DFT results

According to r2SCAN, PdPtBe in No. 123 has a volume of the conventional unit cell (Z = 4) of 150.5 Å³ and a volume per atom of 12.54 Å³.

According to PBEsol, HfPdNi<sub>2</sub>Si<sub>4</sub> in No. 6 has a unit cell volume of 108.4 Å³, a number of formula units Z of 1 and a volume per atom of 13.56 Å³.

According to revTPSS, Ni<sub>3</sub>GaGe<sub>2</sub>Si<sub>3</sub> in No. 44 has a unit cell volume of 249.5 Å³, a number of formula units Z of 2 and a volume per atom of 13.86 Å³.

At the SevenNet-l3i5 (machine-learned potential) level, body-centered cubic lanthanum metal shows a cell volume of 74.97 Å³ and a number of atoms in the cell of 2.

At the PET-OMat-S (machine-learned potential) level, BaIrRhC<sub>2</sub> in No. 119 shows a volume of the conventional unit cell of 166.2 Å³ and a number of formula units Z of 2.

At the r2SCAN level, SrOs<sub>2</sub>Ge<sub>2</sub> in No. 139 shows a cell volume of 191.3 Å³ and a number of formula units Z of 2.

At the PET-MAD-S 1.6 (machine-learned potential) level, Mg2SiGeO6 in C2/m shows a volume of the conventional unit cell of 172.4 Å³, a number of formula units Z of 2 and a volume per atom of 8.622 Å³.

At the vdW-DF-cx level, La<sub>3</sub>AlO in No. 123 shows a volume of the unit cell (Z = 1) of 121.7 Å³ and a volume per atom of 24.33 Å³.

According to PBEsol, CdHgTe2 in R3m has a volume of the unit cell (hexagonal axes) of 413.0 Å³ and a number of atoms in the cell of 12.

At the r2SCAN level, CoPd<sub>12</sub>Sn<sub>3</sub> in No. 123 shows a unit cell volume (Z = 1) of 249.4 Å³.

According to r2SCAN, Cs<sub>6</sub>Rb<sub>2</sub>HfSnO<sub>8</sub> in No. 7 has a conventional cell volume (36 atoms) of 914.0 Å³.

According to LDA+U, trigonal SrPbZn2O2S2 in P3m1, no. 156 has a volume of the unit cell (Z = 1) of 145.7 Å³.

According to r2SCAN, BaAg<sub>2</sub>CuF<sub>8</sub> in No. 82 has a volume of the conventional unit cell (Z = 2) of 332.6 Å³.

At the Stillinger-Weber (force field) level, CdZn<sub>2</sub>Te<sub>3</sub> in No. 186 shows a unit-cell volume of 361.6 Å³, a number of atoms in the cell of 12 and a volume per atom of 30.13 Å³.

At the r²SCAN+rVV10 level, orthorhombic ordered WTe0.5Se0.5S in Amm2, no. 38 shows a cell volume (72 atoms) of 1508 Å³.

At the HSE12s+SOC level, WS<sub>2</sub>O in No. 191 shows a unit-cell volume (12 atoms) of 266.8 Å³.

According to MACE-MPA-0 (machine-learned potential), Sc2O3 in P-3m1 has a conventional cell volume of 56.28 Å³, a number of atoms in the cell of 5 and a volume per atom of 11.26 Å³.

At the HSE06 level, Ag<sub>2</sub>HgGeSeS<sub>3</sub> in No. 8 shows a cell volume of 386.1 Å³, a number of atoms in the cell of 16 and a volume per atom of 24.13 Å³.

According to r2SCAN, Sc<sub>6</sub>Ti<sub>3</sub>C<sub>8</sub> in No. 162 has a unit cell volume (Z = 1) of 214.2 Å³.

According to PET-OMat-S (machine-learned potential), NaAgCl<sub>2</sub> in No. 166 has a unit-cell volume (hexagonal axes, Z = 3) of 271.3 Å³.

At the r2SCAN level, C<sub>11</sub>H<sub>6</sub>O<sub>10</sub> in No. 14 shows a volume of the conventional unit cell (54 atoms) of 640.4 Å³.

According to PBE, NiSn in No. 191 has a unit cell volume of 105.8 Å³, a number of formula units Z of 3 and a volume per atom of 17.63 Å³.

At the MACE-MPA-0 (machine-learned potential) level, GaBN<sub>2</sub> in No. 156 shows a cell volume V of 103.3 Å³ and a number of formula units Z of 3.

At the LDA level, ZnPb<sub>3</sub>Te<sub>4</sub> in No. 160 shows a cell volume (hexagonal axes, Z = 3) of 906.5 Å³ and a volume per atom of 37.77 Å³.